rhombohedral YPd₄Al₃ (R3̄m) was studied in r2SCAN, where its energy above hull equals 47 meV/atom, its cohesive energy equals 4.82 eV/atom, its states at Fermi level equals 0.32 per eV per atom, its unenhanced Sommerfeld coefficient equals 6.08 mJ/(mol K²) and its density equals 7.41 g/cm³.
Sc3Fe (Cmcm) was studied in r2SCAN, where its energy above hull equals 80 meV/atom, its cohesive energy equals 4.17 eV/atom, its states at Fermi level equals 0.74 per eV per atom, its unenhanced Sommerfeld coefficient equals 6.96 mJ/(mol K²) and its density equals 3.81 g/cm³.
Within r2SCAN, Sr3Ga4Ge2 (C2/m) is found to have an energy above hull of 1 meV/atom, a cohesive energy of 3.36 eV/atom, a states at Fermi level of 0.28 per eV per atom, an unenhanced Sommerfeld coefficient of 5.94 mJ/(mol K²) and a density of 5.06 g/cm³.
Within r2SCAN, rhombohedral MgNi₆In₈ (R3̄) is found to have an energy above hull of 0.0 meV/atom, a cohesive energy of 3.48 eV/atom, a states at Fermi level of 0.33 per eV per atom, an unenhanced Sommerfeld coefficient of 11.7 mJ/(mol K²) and a density of 8.22 g/cm³.
Within r2SCAN, tetragonal Sc₂Rh₅ZnB₂ (P4/mbm) is found to have an energy above hull of 0.0 meV/atom, a cohesive energy of 5.80 eV/atom, a states at Fermi level of 0.45 per eV per atom, an unenhanced Sommerfeld coefficient of 10.5 mJ/(mol K²) and a density of 8.78 g/cm³.
LiBa2EuCu4O8 (Amm2) was studied in r2SCAN, where its energy above hull equals 40 meV/atom, its cohesive energy equals 4.68 eV/atom, its states at Fermi level equals 0.31 per eV per atom, its unenhanced Sommerfeld coefficient equals 11.7 mJ/(mol K²) and its density equals 6.30 g/cm³.
Within r2SCAN, tetragonal PrCr₂Si₂C (P4/mmm) is found to have an energy above hull of 34 meV/atom, a states at Fermi level of 0.43 per eV per atom, an unenhanced Sommerfeld coefficient of 6.00 mJ/(mol K²), a density of 5.89 g/cm³ and a net moment without 4f moments of 0.00 μB per formula unit.
Within r2SCAN, tetragonal Ta₈Ni (I4/mmm) is found to have an energy above hull of 69 meV/atom, a cohesive energy of 7.61 eV/atom, a states at Fermi level of 0.79 per eV per atom, an unenhanced Sommerfeld coefficient of 16.74 mJ/(mol K²), a density of 16.14 g/cm³ and a formation energy with spin-orbit coupling of -0.023 eV/atom.
Within r2SCAN, tetragonal Ca₂AuIn (P4/mmm) is found to have an energy above hull of 30 meV/atom, a cohesive energy of 3.19 eV/atom, a states at Fermi level of 0.57 per eV per atom, an unenhanced Sommerfeld coefficient of 5.40 mJ/(mol K²), a density of 6.29 g/cm³ and a formation energy with spin-orbit coupling of -0.694 eV/atom.
Within r2SCAN, tetragonal LiY₂Si₂ (P4/mbm) is found to have an energy above hull of 53 meV/atom, a cohesive energy of 4.54 eV/atom, a states at Fermi level of 0.53 per eV per atom, an unenhanced Sommerfeld coefficient of 6.25 mJ/(mol K²) and a density of 3.71 g/cm³.
FeNi15Sb4 (P4/mmm) was studied in r2SCAN, where its energy above hull equals 41 meV/atom, its cohesive energy equals 4.32 eV/atom, its states at Fermi level equals 0.88 per eV per atom, its unenhanced Sommerfeld coefficient equals 41.6 mJ/(mol K²), its density equals 9.65 g/cm³ and its formation energy with spin-orbit coupling equals -0.085 eV/atom.
tetragonal HfIr₄Zn₂Ga (P4/mmm) was studied in r2SCAN, where its energy above hull equals 1 meV/atom, its cohesive energy equals 5.71 eV/atom, its states at Fermi level equals 0.17 per eV per atom, its unenhanced Sommerfeld coefficient equals 3.12 mJ/(mol K²), its density equals 16.45 g/cm³ and its formation energy with spin-orbit coupling equals -0.604 eV/atom.
Within r2SCAN+rVV10, K2CuCrS4 (Fddd) is found to have an energy above hull of 44 meV/atom, a cohesive energy of 3.73 eV/atom, a states at Fermi level of 0.45 per eV per atom, an unenhanced Sommerfeld coefficient of 8.48 mJ/(mol K²) and a density of 2.84 g/cm³.
tetragonal Hf₄Zr₅ (I4/mmm) was studied in r2SCAN, where its energy above hull equals 103 meV/atom, its cohesive energy equals 5.91 eV/atom, its states at Fermi level equals 1.37 per eV per atom, its unenhanced Sommerfeld coefficient equals 28.98 mJ/(mol K²), its density equals 9.40 g/cm³ and its formation energy with spin-orbit coupling equals 0.073 eV/atom.
V5Fe4Zn (P4/mmm) was studied in r2SCAN, where its energy above hull equals 68 meV/atom, its cohesive energy equals 4.39 eV/atom, its states at Fermi level equals 0.46 per eV per atom, its unenhanced Sommerfeld coefficient equals 10.8 mJ/(mol K²) and its density equals 6.85 g/cm³.
hexagonal Sc₆Sn₂Si (P6̄2m) was studied in r2SCAN, where its energy above hull equals 5 meV/atom, its cohesive energy equals 4.61 eV/atom, its states at Fermi level equals 0.45 per eV per atom, its unenhanced Sommerfeld coefficient equals 9.54 mJ/(mol K²), its density equals 4.36 g/cm³ and its formation energy with spin-orbit coupling equals -0.684 eV/atom.
Within r2SCAN, Ca3PdSi3 (Cmcm) is found to have an energy above hull of 43 meV/atom, a cohesive energy of 4.14 eV/atom, a states at Fermi level of 0.29 per eV per atom, an unenhanced Sommerfeld coefficient of 4.83 mJ/(mol K²) and a density of 3.44 g/cm³.
monoclinic HfZr₂Rh₄As₄ (Pm) was studied in r2SCAN, where its energy above hull equals 89 meV/atom, its cohesive energy equals 5.57 eV/atom, its states at Fermi level equals 0.64 per eV per atom, its unenhanced Sommerfeld coefficient equals 16.6 mJ/(mol K²), its density equals 9.29 g/cm³ and its formation energy with spin-orbit coupling equals -0.937 eV/atom.
Ti2Ta2Mo (C2/m) was studied in r2SCAN, where its energy above hull equals 47 meV/atom, its cohesive energy equals 6.23 eV/atom, its states at Fermi level equals 1.12 per eV per atom, its unenhanced Sommerfeld coefficient equals 13.15 mJ/(mol K²), its density equals 10.78 g/cm³ and its formation energy with spin-orbit coupling equals -0.054 eV/atom.
tetragonal ordered Hf₀.₅Ti₁.₅Sb (I4mm) was studied in r2SCAN, where its energy above hull equals 22 meV/atom, its cohesive energy equals 4.80 eV/atom, its states at Fermi level equals 0.67 per eV per atom, its unenhanced Sommerfeld coefficient equals 4.74 mJ/(mol K²), its density equals 8.01 g/cm³ and its formation energy with spin-orbit coupling equals -0.547 eV/atom.
tetragonal K₂AcNb₂O₇ (I4/mmm) was studied in r2SCAN, where its energy above hull equals 0.0 meV/atom, its cohesive energy equals 6.12 eV/atom, its states at Fermi level equals 0.09 per eV per atom, its unenhanced Sommerfeld coefficient equals 2.6 mJ/(mol K²), its density equals 5.65 g/cm³ and its formation energy with spin-orbit coupling equals -2.950 eV/atom.
Within r2SCAN, rhombohedral PdPt₃Al₄ (R3) is found to have an energy above hull of 0.0 meV/atom, a cohesive energy of 5.51 eV/atom, a states at Fermi level of 0.17 per eV per atom, an unenhanced Sommerfeld coefficient of 3.28 mJ/(mol K²), a density of 11.47 g/cm³ and a formation energy with spin-orbit coupling of -1.053 eV/atom.
tetragonal Ca₅Ag₄Sn (P4/mmm) was studied in r2SCAN, where its energy above hull equals 65 meV/atom, its cohesive energy equals 2.89 eV/atom, its states at Fermi level equals 0.64 per eV per atom, its unenhanced Sommerfeld coefficient equals 15.1 mJ/(mol K²), its density equals 4.86 g/cm³ and its formation energy with spin-orbit coupling equals -0.371 eV/atom.
Within r2SCAN, Ti3Mn4Si4 (Immm) is found to have an energy above hull of 90 meV/atom, a cohesive energy of 4.67 eV/atom, a states at Fermi level of 0.38 per eV per atom, an unenhanced Sommerfeld coefficient of 9.9 mJ/(mol K²) and a density of 5.22 g/cm³.